DFT results

## Pt3Ag (R-3m, no. 166), (11-20) slab, 6.9 Å film
r²SCAN results
average nearest-neighbor distance: 2.648 angstrom
separation of the film's two opposite outermost atomic planes: 5.778 angstrom
minimum interatomic distance: 2.575 angstrom

## RbPrSiTe4 (P2_1/m, no. 11)
HSE06 results
remark: 4f levels left out
computed Eg^dir: 1.67 eV
computed SOC-corrected band gap: 1.42 eV
computed smallest direct gap including spin–orbit coupling (SOC): 1.53 eV

## HfRuTe (F-43m, no. 216)
PBEsol results
polycrystalline longitudinal elastic wave velocity vl: 4.709 km/s
transverse elastic wave velocity in the polycrystal: 2.424 km/s
elastic-constant Debye temperature TD: 296.4 K

## CaZn2P2 (P-3m1, no. 164)
the study of doping limits (r²SCAN, against HSE06's band edges) results
n-type doping limit below the CBM: 0.119 eV
E_pin(p-type) − E_VBM: -0.78 eV

## Pd8B2As (C2/m)
r²SCAN results
bare plasma frequency ωpl: 4.41 eV
RMS Fermi velocity: 5.09 ×10⁵ m/s
ρ0 × λ: 13.5 ×10⁻¹⁶ Ω m²
smallest principal plasma frequency: 3.73 eV
ħω_p (max): 4.98 eV
resistivity–mean free path product along the best axis: 10.6 ×10⁻¹⁶ Ω m²

## Ca2Ag3TaO6 (C2/m, no. 12)
r²SCAN results
formation energy: -2.1 eV per atom

## Nb4NiAs (P4/mcc, no. 124)
r²SCAN results
ρ × λ (worst axis): 29.8 ×10⁻¹⁶ Ω m²

## ordered Hf1.5Zr0.5Rh (P4/mmm, no. 123)
r²SCAN results
formation energy: -0.6 eV per atom